First-principles data

When monolayer SiH stacked on monolayer Cu$_{2}$WS$_{4}$ is calculated with r²SCAN+rVV10 with HSE06 band edges (remark: this method failed a lab check: barrier for holes), the VBO (bottom layer relative to the top layer) is -0.823 eV.
When InOBr on MoO3 is calculated with r²SCAN+rVV10 with HSE06 band edges (remark: this method failed a lab check: barrier for holes), the VBO (bottom layer relative to the top layer) is -1.62 eV.
We ran r²SCAN+rVV10 with HSE06 band edges on MgAl2S4 on Sb2Te3 (remark: this method failed a lab check: barrier for holes) and found that its VBO (bottom layer relative to the top layer) is 0.797 eV.
We ran r²SCAN+rVV10 with HSE06 band edges on monolayer ZrSeS stacked on monolayer MoTeSe (remark: this method failed a lab check: barrier for holes) and found that its VBO (bottom layer relative to the top layer) is 0.441 eV.
When monolayer PdS$_{2}$ stacked on monolayer CdI$_{2}$ is calculated with r²SCAN+rVV10 with HSE06 band edges (remark: this method failed a lab check: barrier for holes), the VBO (bottom layer relative to the top layer) is -0.488 eV.
When Mo0.5W0.5Se2 on WTe2 is calculated with r²SCAN+rVV10 with HSE06 band edges (remark: this method failed a lab check: barrier for holes), the VBO (bottom layer relative to the top layer) is 0.699 eV.
When monolayer PtSSe stacked on monolayer HfS$_{2}$ is calculated with r²SCAN+rVV10 with HSE06 band edges (remark: this method failed a lab check: barrier for holes), the VBO (bottom layer relative to the top layer) is -0.820 eV.
We ran r²SCAN+rVV10 with HSE06 band edges on Mo0.5W0.5S2 on BiBrTe (remark: this method failed a lab check: barrier for holes) and found that its VBO (bottom layer relative to the top layer) is 0.127 eV.
When monolayer WSSe stacked on monolayer CdPSe$_{3}$ is calculated with r²SCAN+rVV10 with HSE06 band edges (remark: this method failed a lab check: barrier for holes), the VBO (bottom layer relative to the top layer) is -0.994 eV.
We ran r²SCAN+rVV10 with HSE06 band edges on PtSTe on WSe2 (remark: this method failed a lab check: barrier for holes) and found that its VBO (bottom layer relative to the top layer) is -0.250 eV.
We ran r²SCAN+rVV10 with HSE06 band edges on monolayer WTeSe stacked on monolayer Mo$_{x}$W$_{1-x}$S$_{2}$ (x = 0.5) (remark: this method failed a lab check: barrier for holes) and found that its VBO (bottom layer relative to the top layer) is -0.665 eV.